15R-ZnS was studied in DFT-r2SCAN (remark: signs depend on the cell's orientation), where its Pockels tensor component r33 (electronic part) equals -1.52 pm/V, its Pockels tensor component r13 (electronic part) equals 0.64 pm/V, its Pockels tensor component r51 (electronic part) equals 0.63 pm/V and its Pockels tensor component r22 (electronic part) equals -0.22 pm/V.

Within DFT-r2SCAN, Nb2FeNiSn2 intermetallic (I-42d) (remark: signs depend on the cell's orientation) is found to have a Pockels tensor component r63 (electronic part) of 1.36 pm/V and a Pockels tensor component r41 (electronic part) of 1.33 pm/V.

hexagonal K2SiF6 was studied in DFT-r2SCAN (remark: signs depend on the cell's orientation), where its Pockels tensor component r13 (electronic part) equals -0.06 pm/V, its Pockels tensor component r51 (electronic part) equals -0.06 pm/V and its Pockels tensor component r33 (electronic part) equals 0.06 pm/V.

Zn2PN3 (Cmc21) was studied in DFT-r2SCAN (remark: signs depend on the cell's orientation), where its Pockels tensor component r42 (electronic part) equals 0.63 pm/V, its Pockels tensor component r23 (electronic part) equals 0.64 pm/V, its Pockels tensor component r51 (electronic part) equals 0.46 pm/V, its Pockels tensor component r13 (electronic part) equals 0.47 pm/V and its Pockels tensor component r33 (electronic part) equals -0.43 pm/V.

BaB2O4 (R3c) was studied in DFT-r2SCAN (remark: signs depend on the cell's orientation), where its Pockels tensor component r22 (electronic part) equals 1.24 pm/V, its Pockels tensor component r51 (electronic part) equals -0.02 pm/V, its Pockels tensor component r13 (electronic part) equals -0.02 pm/V and its Pockels tensor component r33 (electronic part) equals 0.05 pm/V.

BaSi6ON8 (Imm2) was studied in DFT-r2SCAN (remark: signs depend on the cell's orientation), where its Pockels tensor component r23 (electronic part) equals 0.26 pm/V, its Pockels tensor component r42 (electronic part) equals 0.26 pm/V and its Pockels tensor component r33 (electronic part) equals -0.36 pm/V.

the barium vanadium fluoride BaV2F12 (C2) was studied in r2SCAN and r2SCAN+rVV10 (remark: signs depend on the cell's orientation), where its Pockels tensor component r22 (electronic part) equals -0.47 pm/V, its Pockels tensor component r12 (electronic part) equals 0.23 pm/V, its Pockels tensor component r61 (electronic part) equals 0.23 pm/V, its Pockels tensor component r52 (electronic part) equals 0.31 pm/V, its Pockels tensor component r41 (electronic part) equals 0.31 pm/V and its Pockels tensor component r63 (electronic part) equals 0.31 pm/V.

Within DFT-r2SCAN, the zinc oxide ZnO (P3m1) (remark: signs depend on the cell's orientation) is found to have a Pockels tensor component r33 (electronic part) of -4.81 pm/V, a Pockels tensor component r13 (electronic part) of 2.18 pm/V, a Pockels tensor component r51 (electronic part) of 2.17 pm/V and a Pockels tensor component r22 (electronic part) of 1.93 pm/V.

Within DFT-r2SCAN, Li2CaSiO4 (I-42m) (remark: signs depend on the cell's orientation) is found to have a Pockels tensor component r63 (electronic part) of 0.21 pm/V and a Pockels tensor component r41 (electronic part) of 0.21 pm/V.

Within r2SCAN and r2SCAN+rVV10, the magnesium cadmium selenide Mg2CdSe3 (Cc) (remark: signs depend on the cell's orientation) is found to have a Pockels tensor component r33 (electronic part) of 1.84 pm/V, a Pockels tensor component r21 (electronic part) of 1.28 pm/V, a Pockels tensor component r62 (electronic part) of 1.28 pm/V, a Pockels tensor component r11 (electronic part) of -1.26 pm/V, a Pockels tensor component r23 (electronic part) of -0.91 pm/V and a Pockels tensor component r42 (electronic part) of -0.91 pm/V.

Within r2SCAN and r2SCAN+rVV10, CaMg2SbAs (P3m1) (remark: signs depend on the cell's orientation) is found to have a Pockels tensor component r33 (electronic part) of 0.64 pm/V, a Pockels tensor component r22 (electronic part) of -0.49 pm/V, a Pockels tensor component r51 (electronic part) of 0.33 pm/V and a Pockels tensor component r13 (electronic part) of 0.34 pm/V.

Within DFT-r2SCAN, the silver niobium oxide Ag2Nb4O11 (Cc) (remark: signs depend on the cell's orientation) is found to have a Pockels tensor component r33 (electronic part) of 1.96 pm/V, a Pockels tensor component r42 (electronic part) of 0.28 pm/V, a Pockels tensor component r31 (electronic part) of 0.14 pm/V, a Pockels tensor component r62 (electronic part) of 0.27 pm/V, a Pockels tensor component r11 (electronic part) of 0.27 pm/V and a Pockels tensor component r23 (electronic part) of 0.28 pm/V.